According to PBEsol, Ag₃TaSSe₃ in R3m, #160 has a hole conductivity effective mass (directional harmonic mean) of 0.622 m_0, a GH of 12.59 GPa, a Young's modulus (Voigt–Reuss–Hill average) of 32.59 GPa, a c11 of 40.81 GPa and a c12 of 15.42 GPa.
According to PBEsol+D3, LaAlSe₃ in R3̄c, #167 has a hole conductivity effective mass (directional harmonic mean) of 0.306 m_0.
According to r²SCAN, CuPN₂ in I4̄2d, #122 (-0.8% uniaxial strain along [001]) has a hole conductivity effective mass (directional harmonic mean) of 2.087 m_0, a median of the optical transition energies of 8.458 eV, an E_strain of 0.433 meV per atom and a uniaxial stress (+ tensile, − compressive) of -1.713 GPa.
At the LAK level, Ba₃BeN₂S in P4/mmm, #123 shows a hole conductivity effective mass (directional harmonic mean) of 0.836 m_0.
At the PBEsol+D3(BJ) level, CdHgZn₂Te₄ in Pm, #6 shows a hole conductivity effective mass (directional harmonic mean) of 0.091 m_0.
At the r2SCAN+D3(BJ) level, C₂H₆N₄O₂ in P2₁/c, #14 shows a hole conductivity effective mass (directional harmonic mean) of 3.733 m_0.
According to r2SCAN+D3(BJ), thiourea (CH₄N₂S) in Pnma, #62 (at 4 GPa) (remark: doubtful) has a hole conductivity effective mass (directional harmonic mean) of 1.039 m_0.
At the r²SCAN level, Ca₂AgBiTe₄ in P2/m, #10 shows a hole conductivity effective mass (directional harmonic mean) of 0.348 m_0, a GH of 21.05 GPa, a Young's modulus (Voigt–Reuss–Hill average) of 54.49 GPa, a ν (Hill average) of 0.295 and a polycrystalline longitudinal sound velocity of 3.481 km/s.
At the PBEsol level, ScInGaAlAs₄ in Pm, #6 (at 2 GPa) shows a hole conductivity effective mass (directional harmonic mean) of 0.147 m_0.
At the MS-PBEl level, HfO₂ in Pbcn, #60 (+1.5% uniaxial strain along [001], other dimensions held) shows a hole conductivity effective mass (directional harmonic mean) of 2.712 m_0, an E_strain of 2.428 meV per atom and a uniaxial stress (+ tensile, − compressive) of 4.683 GPa.
At the GLLB-SC level, Hf₂ZrS₃Se₃ in R3, #146 shows a hole conductivity effective mass (directional harmonic mean) of 0.359 m_0.
At the SG4 level, Pb₃Zn₄S₇ in Cm, #8 shows a hole conductivity effective mass (directional harmonic mean) of 1.102 m_0.
According to vdW-DF2, LiSc₂NbO₆ in R3, #146 (remark: doubtful) has a hole conductivity effective mass (directional harmonic mean) of 5.210 m_0.
At the SOGGA11 level, ZnTlInSnP4 in I-4 (remark: doubtful: the gap is so narrow that the bands may be inverted) shows a hole conductivity effective mass (directional harmonic mean) of 0.063 m_0.
At the PBEsol level, Cs2HfBrI5 in I4mm (remark: doubtful) shows a hole conductivity effective mass (directional harmonic mean) of 0.718 m_0.
At the PBEsol level, Cs₂HfBr₅I in I4mm, #107 (+2% biaxial strain in the (110) plane, other dimensions held) shows a hole conductivity effective mass (directional harmonic mean) of 0.898 m_0, an E_strain of 1.764 meV per atom and a direction-averaged in-plane stress σip (positive for tension) of 0.411 GPa.
At the PBEsol level, MgGa2SiO6 in R3 shows a hole conductivity effective mass (directional harmonic mean) of 1.802 m_0 and a median of the optical transition energies of 10.83 eV.
At the PBEsol level, Li2AgPSe2S2 in Fmm2 shows a hole conductivity effective mass (directional harmonic mean) of 0.981 m_0, a GH of 12.04 GPa, a Young's modulus (Voigt–Reuss–Hill average) of 32.73 GPa, an ω_max(Γ) of the simulation cell of 492.1 cm⁻¹, a formation energy referenced to the I4̄2m phases of Li₂AgPS₄ and Li₂AgPSe₄ of 4.633 meV per atom and a ν (Hill average) of 0.359.
At the PBEsol level, Ba4Ta2O9 in P63/m (at 4 GPa) shows a hole conductivity effective mass (directional harmonic mean) of 2.443 m_0.
At the r²SCAN level, Ca₃SnSe₄ in Cmmm, #65 shows a hole conductivity effective mass (directional harmonic mean) of 0.701 m_0, a GH of 32.44 GPa, a Young's modulus (Voigt–Reuss–Hill average) of 80.58 GPa, a ν (Hill average) of 0.242 and a polycrystalline longitudinal sound velocity of 4.708 km/s.
At the rev-vdW-DF2 level, SnS₂O₈ in C2/m, #12 (at 1 GPa) (remark: doubtful) shows a hole conductivity effective mass (directional harmonic mean) of 8.226 m_0.
At the r2SCAN+rVV10 level, Si₄H₈N₂S₂ in C2/c, #15 shows a hole conductivity effective mass (directional harmonic mean) of 4.179 m_0.
According to LAK, PbGe₄O₉ in C2, #5 (+2.4% uniaxial strain along [100]) (remark: doubtful) has a hole conductivity effective mass (directional harmonic mean) of 3.078 m_0.
At the mBEEF level, CaB₂S₄ in I4/m, #87 (remark: doubtful) shows a hole conductivity effective mass (directional harmonic mean) of 1.105 m_0.